Calculated properties

* SnPb₅Ge₆Si₈ (Pm): PET-MAD-S 1.6 (machine-learned potential) unit-cell volume 534.7 Å³, number of formula units Z 1, volume per atom 26.73 Å³
* ordered Ba₀.₅Ca₀.₅Pd₂P₂ (I4/mmm): r²SCAN unit-cell volume (20 atoms) 362.3 Å³
* α-MnSe (Fm-3m): GGA-PBEsol (remark: not the ground state) unit-cell volume (8 atoms) 143.0 Å³
* CuHgBeAlTe₄ (I4̄): r2SCAN+rVV10 unit-cell volume 438.9 Å³, number of formula units Z 2
* P₄Te₃ (R3̄m): GGA-PBEsol unit-cell volume (hexagonal axes) 452.0 Å³, number of atoms in the cell 21
* CrTa₄ZrB₆ (P2/m): optB88-vdW unit-cell volume 144.6 Å³, number of formula units Z 1
* CsAg₃Br₄ (Pm3̄m): r²SCAN unit-cell volume (8 atoms) 246.8 Å³, volume per atom 30.85 Å³
* Sn (Fm3̄m): GGA-PBEsol unit-cell volume (4 atoms) 105.4 Å³
* Rb₂SrCaAs₂ (P4̄m2): r2SCAN+rVV10 unit-cell volume 219.6 Å³, number of formula units Z 1
* Ru₃Co₂Ni₂ (R3̄m): r²SCAN unit-cell volume (hexagonal axes, Z = 3) 257.5 Å³
* Pd₂Sc₂₃Ga₇O₄₈ (P1): HSE unit-cell volume 913.6 Å³, number of formula units Z 1
* Sr₃Zn₂Si₃ (Cmcm): r²SCAN unit-cell volume 795.5 Å³, number of atoms in the cell 32